{"formula": "Ba-Mg-Pd-Sn compound Ba₂MgPd₃Sn₄", "sg": "P4̄m2", "xc": "r2SCAN", "shear modulus [GPa]": 24.8, "Young's modulus [GPa]": 66.1, "Poisson ratio": 0.33, "density [g/cm³]": 7.15, "hydrostatic bulk modulus [GPa]": 65.4, "universal anisotropy index": 0.47}
{"formula": "yttrium fluorocarbonate", "sg": "P6̄2m", "xc": "HSE06", "electronic permittivity": 2.95, "refractive index": 1.72, "birefringence": 0.105, "reflectance below the gap": 0.070, "electronic polarisability [Å³ per formula unit]": 6.11}
{"formula": "ordered BaSe₀.₅S₀.₅", "sg": "R3̄m", "case": "point defect Va_{S}, in the growth that favours it most", "xc": "r²SCAN+rVV10 with HSE06 band edges", "remark": "further charges may be stable", "formation energy with Fermi level in mid gap [eV]": -0.92}
{"formula": "Li₄MnVAs₃O₁₂", "sg": "P1", "xc": "HSE06", "calculated band gap [eV]": 2.5}
{"formula": "Al₁₀Si₂O₁₉", "sg": "Pm", "xc": "r2SCAN", "hole mass (along b) [m_e]": 9.8}
{"formula": "LiNbF6", "sg": "R-3", "case": "holes", "xc": "HSE06 + SOC", "remark": "The holes are so heavy that they may hop rather than move in bands, which the calculation assumes", "highest power factor over relaxation time (300 K) [×10¹⁰ W/(m K² s)]": 16, "highest power factor over relaxation time (600 K) [×10¹⁰ W/(m K² s)]": 16, "highest power factor over relaxation time (900 K) [×10¹⁰ W/(m K² s)]": 15}
{"formula": "C₁₂H₄₄Cl₁₂In₂N₆O₄", "sg": "P1̄", "xc": "r²SCAN+rVV10", "hole mass (along a) [m_e]": 6.6}
{"formula": "YZrP₂ (yttrium zirconium phosphide)", "sg": "P4/mmm", "xc": "r2SCAN", "plasma frequency [eV]": 5.08, "rms Fermi velocity [×10⁵ m/s]": 7.88, "resistivity times mean free path [×10⁻¹⁶ Ω m²]": 15.3, "lowest plasma frequency [eV]": 4.92, "highest plasma frequency [eV]": 5.39, "resistivity times mean free path along best axis [×10⁻¹⁶ Ω m²]": 13.9}
{"formula": "LiMgTi3VN6", "sg": "C2", "case": "double counting: following, bands: pbesol, kelvin: 600", "xc": "PBEsol+DMFT at 600 K", "magnetic ions' share of the states at the poorer edge of the gap by DMFT, taken as 0 if there is no gap or a wide band sets it [%]": 0.00}
{"formula": "SmPtGe2", "sg": "Immm", "xc": "r²SCAN, from the optical spectrum", "plasma energy of the free electrons [eV]": 3.48}
{"formula": "rock salt calcium oxide", "xc": "r2SCAN", "energy of formation [eV per atom]": -3.2, "expt.": "formation enthalpy -635.09 kJ/mol"}
{"formula": "ordered In₀.₂₅Sc₀.₇₅N", "sg": "Imm2", "xc": "HSE06", "calculated smallest direct gap [eV]": 2.705}
{"formula": "glassy 87.6SiO₂·12.4La₂O₃", "xc": "r²SCAN+rVV10", "remark": "a learned potential made the glass; this method failed its lab check; its conductivities tend to be low", "Allen-Feldman thermal conductivity (100 K) [W/(m K)]": 0.358, "Allen-Feldman thermal conductivity (150 K) [W/(m K)]": 0.487, "Allen-Feldman thermal conductivity (200 K) [W/(m K)]": 0.580, "Allen-Feldman thermal conductivity (250 K) [W/(m K)]": 0.647, "Allen-Feldman thermal conductivity (400 K) [W/(m K)]": 0.770, "Allen-Feldman thermal conductivity (500 K) [W/(m K)]": 0.815}
{"formula": "Pt-Ni-Zn compound Pt₂NiZn", "sg": "Pmmm", "case": "no spin", "xc": "mBEEF", "density of states within about 0.4 eV of the Fermi level [states/eV per atom]": 1.093}
{"formula": "Ag₂In₂GeS₆", "sg": "Cc", "case": "neutral point defect Va_{Ag}, site 4a at 0 0.09 0, Ag-rich", "xc": "r2SCAN", "unrelaxed formation energy [eV]": 1.40}
{"formula": "Rh-Cu-Ag compound RhCu₂Ag₂", "sg": "C2/m", "xc": "HSE12s", "calculated band gap [eV]": 0.0}
{"formula": "YAgTe₂ (yttrium silver telluride)", "sg": "P4̄2₁m", "xc": "r2SCAN", "band edge's slope at 300 K (conduction edge at a fixed lattice) [meV/K]": -0.15, "band edge's zero point shift (conduction edge at a fixed lattice) [meV]": -18, "band edge's shift at 300 K (conduction edge at a fixed lattice) [meV]": -54}
{"formula": "K₄PdPtS₄ (potassium palladium platinum sulfide)", "sg": "Cm", "xc": "r²SCAN-L", "mean electron mass [electron masses]": 1.04}
{"formula": "NaDySe2", "sg": "R-3m", "xc": "r²SCAN+rVV10", "volume [Å³ per atom]": 25}
{"formula": "I41md TaP(101) on R-3m Al4C3(0001)", "xc": "r²SCAN+rVV10", "remark": "this method failed a lab check: work of separation", "work of separation [J/m²]": 1.33}
{"formula": "Rb₃Nb₂AsSe₁₁", "sg": "Cc", "xc": "rVV10", "energy of formation [eV per atom]": -0.7}
{"formula": "L12 PtNi₃ (111) surface", "sg": "Pm3̄m", "case": "6.2 Å film", "xc": "PBEsol", "net moment [μB per atom]": 0.7}
{"formula": "Hf2RhAu", "sg": "P4/mmm", "xc": "r2SCAN", "states at the Fermi level per eV per atom of its element (Hf 5d)": 0.97, "states at the Fermi level per eV per atom of its element (Rh 4d)": 0.58, "states at the Fermi level per eV per atom of its element (Au 5d)": 0.13}
{"formula": "NbV₂O₇ (niobium vanadium oxide)", "sg": "Pa3̄", "xc": "r²SCAN+U", "mean Bader charge (Nb) [e]": 2.89, "mean Bader charge (V) [e]": 2.28, "mean Bader charge (O) [e]": -1.07}
{"formula": "W-Pt compound W₃Pt", "sg": "Pm3̄n", "xc": "MACE-MPA-0 (machine-learned potential)", "shear modulus (Hill average) [GPa]": 82.27, "Young's modulus (Hill average) [GPa]": 229.8, "elastic constant C11 [GPa]": 542.0, "elastic constant C12 [GPa]": 285.6, "elastic constant C44 [GPa]": 60.67, "Poisson's ratio (Hill average)": 0.397}
{"formula": "La-Au-Zn compound La₂Au₄Zn₅", "sg": "Fmmm", "xc": "r2SCAN", "unscreened plasma energy of free electrons [eV]": 3.47, "least unscreened plasma energy over polarisations [eV]": 2.84, "lowest plasmon [eV]": 11.29, "plasmonic quality −ε1/ε2 at 633 nm": 0.25, "sunlight absorbed by an opaque piece [%]": 38, "daylight through a 10 nm film [%]": 28}
{"formula": "α-Hg2MoO4", "sg": "C2/c", "xc": "HSE06", "calculated band gap [eV]": 2.5}
{"formula": "Sr-Ag-Ga-Sn compound SrAg₂GaSn", "sg": "I4mm", "case": "point defect In_{Ag}, 1 in 10", "xc": "PBEsol", "substitution energy [eV]": -0.2}
{"formula": "ScPd2Zn10", "sg": "Fmmm", "xc": "r2SCAN", "wavelength (dip in reflectance) [nm]": 510, "reflectance (dip in reflectance) [%]": 55}
{"formula": "cubic KCl(100)/cubic TiCoSb(110) interface", "xc": "r²SCAN+rVV10", "work of separation [J/m²]": 0.41, "shortest distance across [Å]": 2.31, "interface dipole [eV]": -2.44}
{"formula": "β-Ta₂N(0001)/cubic PrB₆(111) interface", "xc": "r²SCAN+rVV10", "work of separation [J/m²]": 4.43, "shortest distance across [Å]": 2.41, "contact potential [eV]": 1.15}
{"formula": "Y-Mg-Pd compound YMgPd", "sg": "P6̄2m", "case": "(112̄0) face, outermost layer Mg, subsurface 2 Y and, on the other side, outermost layer 2 Mg, subsurface 3 Pd", "xc": "r2SCAN", "mean surface energy [J/m²]": 1.08, "mean tensile surface stress averaged over directions [N/m]": 1.1}